{"formula": "orthorhombic B2DyIr2", "sg": "Fddd, No. 70", "xc": "GGA-PBE", "remark": "4f moments left out", "net magnetic moment [μB/formula unit]": 0.00}
{"formula": "monoclinic Co4MnPd", "sg": "Cm, No. 8", "xc": "GGA-PBEsol", "remark": "doubtful; another spin order may be lower", "net magnetic moment [μB/formula unit]": 3.65}
{"formula": "orthorhombic AcB2Os2", "sg": "Fddd, No. 70", "xc": "r²SCAN", "net magnetic moment [μB/formula unit]": 0.00}
{"formula": "monoclinic C5H7S2Cl", "sg": "C2/c, No. 15", "xc": "r²SCAN+D4", "net magnetic moment [μB/formula unit]": 0.00}
{"formula": "RbTlAc2Te4", "sg": "R-3m", "xc": "r²SCAN+rVV10", "net magnetic moment [μB/formula unit]": 0.00}
{"formula": "rhombohedral BiI3", "sg": "R-3c, No. 167", "xc": "GGA-PBE", "net magnetic moment [μB/formula unit]": 0.00}
{"formula": "tetragonal CoMgNbO4", "sg": "P4122, No. 91", "xc": "r²SCAN", "remark": "another spin order may be lower", "net magnetic moment [μB/formula unit]": 2.00}
{"formula": "trigonal Co3Pt4Sn4", "sg": "P3m1, No. 156", "xc": "LDA", "net magnetic moment [μB/formula unit]": 0.35}